| compound | method | electron barrier from the first layer into the second [eV] | hole barrier from the first layer into the second [eV] | calculated first layer's gap [eV] | calculated second layer's gap [eV] |
|---|---|---|---|---|---|
| Zn0.4375Cd0.5625Se/Hg0.5Zn0.5S0.5Se0.5 on InP(001) | HSE06 + SOC | -0.506 | -0.098 | 1.684 | 1.080 |